Calculated properties

Crystal; Space group; System; Method; Remark; Result
Ag(110) on top of SrCaSi(001); -; -; r2SCAN+rVV10; this method failed a lab check: work of separation; ideal work of separation 1.59 J/m^2
monoclinic ScTa3; C2/m, monoclinic; -; r²SCAN; the magnetic order is undecided; "site magnetic moment (max.) 0.48 μ_B; saturation magnetic polarisation J_s 0.10 T; absolute spin polarisation at the Fermi level 0.00 %; energy advantage of parallel spin alignment over the best alternative arrangement 0.0 meV per magnetic atom"
Cu5O4(PO4)2; P-1; -; r²SCAN; -; "average QTAIM atomic volume of Cu 9.2 Å3; average QTAIM atomic volume of P 2.8 Å3; average QTAIM atomic volume of O 12.9 Å3"
orthorhombic Ba2MgBi2; Cmc2_1, orthorhombic; -; r2SCAN+rVV10; without LO-TO splitting; highest phonon wavenumber at q = 0 (without LO–TO splitting) 219 1/cm
MgAg3Au4; I4/mmm; -; r²SCAN; -; avg. Im ε_inter for λ from 800 to 2500 nm 19
orthorhombic Ca2In3; Fdd2, orthorhombic; -; r²SCAN; -; "unscreened plasma frequency 3.18 eV; square root of the mean-square Fermi velocity 5.28 ×10⁵ m/s; ρ_0λ product 27.8 ×10⁻¹⁶ Ω m²; lowest plasma frequency ω_p 2.82 eV; maximum plasma energy ħω_p 3.71 eV; resistivity scaling figure of merit ρλ for the best axis 22.8 ×10⁻¹⁶ Ω m²"
orthorhombic CuAuCdO; Pbcm, orthorhombic; -; r²SCAN; -; "D_calc 11.60 g/cc; decomposition energy (negative if stable) 35 meV per atom; cohesion energy 3.43 eV atom⁻¹; D(E_F) 0.16 per eV per atom"
cubic W3Ga; Pm-3n, cubic; -; r²SCAN; -; "average DOS within approximately ±0.2 eV of the Fermi level 0.364 states/eV per atom; isotropic shear modulus μ (Hill approximation) 145.7 GPa; Hill-averaged Young's modulus 371.5 GPa; elastic modulus C11 544.3 GPa; elastic modulus C12 140.8 GPa; elastic modulus C44 116.9 GPa"
SiSe2; P21/c; B on Si's site, site 4e at 0.36 0.2 0.36; r2SCAN+rVV10 with HSE06 band edges; -; "number of unpaired electrons in the +1 charge state 0.00; number of unpaired electrons in the 0 charge state 1; number of unpaired electrons in the -1 charge state 0.00"
Si2SeS3; Cm; -; r2SCAN and r2SCAN+rVV10; signs depend on the cell's orientation; "EO coefficient r21 -0.03 pm/V; EO coefficient r51 0.03 pm/V; EO coefficient r42 -0.03 pm/V; EO coefficient r31 0.02 pm/V"
tetragonal Cd4BeSe5; I-4, tetragonal; Li substituting for Be; DD-RSH-CAM; further charges may be stable; "transition level ε(+/-) measured from the VBM 0.41 eV; transition level ε(+/-) measured down from the CBM 2.04 eV"
Sr2Ge3O8; P21/c; -; r²SCAN; -; "elastic stiffness C11 94.6 GPa; elastic stiffness C12 32.4 GPa; elastic stiffness C13 51.0 GPa; elastic stiffness C22 61.6 GPa; elastic stiffness C23 50.0 GPa; elastic stiffness C33 132 GPa"
rhombohedral LaAuTeS; R-3m, rhombohedral; -; r2SCAN+rVV10; -; "shear modulus μ 11.7 GPa; modulus of elasticity in tension 32.3 GPa; Poisson's ratio σ 0.38; D_calc 7.28 g/cc; modulus of hydrostatic compression 38.4 GPa; A^U 3.3"
SmCo2Si2; I4/mmm; (101) surface, 3.6 Å film; PBEsol+SOC; -; work function φ 4.71 eV
rhombohedral NaInTa(PO4)3; R3c, rhombohedral; -; r²SCAN; -; "In NQCC (absolute value) 50.3 MHz; frequency of the uppermost In NQR line 8.38 MHz; principal EFG component V_zz at the Ta site -7.20 ×10²¹ V/m²; Ta-site field-gradient asymmetry parameter 0.00; Ta NQCC (absolute value) 552 MHz; frequency of the uppermost Ta NQR line 118 MHz"
orthorhombic CaPd2Bi; Pmmn, orthorhombic; -; r²SCAN; -; "free-carrier plasma energy without interband screening 4.02 eV; minimum unscreened plasma energy over polarizations 2.95 eV; lowest plasmon energy ħω_pl 11.34 eV; Q_LSP (−ε′/ε″) at 633 nm 0.04; solar absorptance at zero transmittance 48 %; daylight transmittance of a 10 nm film 31 %"
triclinic C14H14Cl2CuN2O2; P-1, triclinic; -; r2SCAN+rVV10; -; "elastic stiffness C44 10.5 GPa; elastic stiffness C55 7.5 GPa; elastic stiffness C66 4.7 GPa; elastic stiffness C14 1.1 GPa; elastic stiffness C15 8.7 GPa; elastic stiffness C16 4.4 GPa"
monoclinic Sr5CaTe6; C2/m, monoclinic; -; r2SCAN with spin–orbit coupling; -; intrinsic Seebeck coefficient at 900 K with DOS scattering -215 μV/K
spinel-structured MgAl2O4(001) with a Pt(111) overlayer; -; -; r2SCAN+rVV10; -; equilibrium interfacial distance d_0 2.40 angstrom
monoclinic FrRhF4; C2/c, monoclinic; -; r²SCAN; -; "distance to the convex hull 4 meV per atom; D_calc 6.54 g/cc; ΔH_f (incl. SOC) -2.231 eV atom⁻¹"
orthorhombic MnFe4; Fmmm, orthorhombic; -; r²SCAN; -; shear modulus μ 46 GPa
orthorhombic Ca3Ta2O8; Cmce, orthorhombic; -; r²SCAN; -; "B/G 2.12; longitudinal elastic wave velocity (v_l) 5.24 km/s; shear sound velocity 2.82 km/s; average sound speed v_avg 3.15 km/s; Debye temperature 379 K; κ_min 0.99 W/m-K"
NdMnPO; P4/nmm; -; r2SCAN shifted to the HSE06 gap; -; "long-wavelength index of refraction 2.90; optical dielectric constant 8.41; refractive index at a wavelength of 589 nm 3.44; optical birefringence (λ → ∞) 0.390; birefringence at 589 nm 0.655; threshold energy for direct absorption of 1 per micrometer 1.86 eV"
triclinic Bi7CrSb24S48; P1, triclinic; -; r2SCAN+rVV10; -; "shear modulus μ 16 GPa; modulus of elasticity in tension 40 GPa"